DFT results

- Hf₃TaPd₂Si₄ (space group Cm): DFT-PBEsol unit cell volume (20 atoms) 317.1 Å³, volume per atom 15.85 Å³
- CrNi₁₄Ge (space group P4/mmm): DFT-r2SCAN unit cell volume (Z = 1) 173.1 Å³, volume per atom 10.82 Å³
- LaCuO3 (space group P21/c): DFT-r2SCAN unit cell volume (20 atoms) 299.8 Å³
- NbNi2Al (space group Fm-3m): DFT-r2SCAN unit cell volume (Z = 4) 210.1 Å³
- Zn₂Al₂TaN₅ (space group Cmc2₁): DFT-r2SCAN unit cell volume 466.8 Å³, number of atoms in the cell 40, volume per atom 11.67 Å³
- rock-salt gallium nitride: DFT-PBEsol unit cell volume 75.23 Å³, number of atoms in the cell 8, volume per atom 9.404 Å³
- InAlO₃ (space group R-3c): SevenNet-l3i5 (machine-learned potential) unit cell volume (hexagonal axes) 307.8 Å³, number of formula units Z 6, volume per atom 10.26 Å³
- Y₄SbTe₃ (space group Pm-3m): r²SCAN+rVV10 unit cell volume (8 atoms) 232.2 Å³
- BaSbAs₂ (space group C2/m): DFT-r2SCAN unit cell volume (Z = 4) 485.3 Å³
- Mn(AsF₆)F₂ (space group C2): r²SCAN+U unit cell volume (Z = 2) 248.8 Å³
- RuGa₂ (space group Fddd): HSEsol unit cell volume (Z = 8) 326.4 Å³
- ZrTi2MoSi8 (space group C222): DFT-PBE unit cell volume (24 atoms) 350.8 Å³, volume per atom 14.62 Å³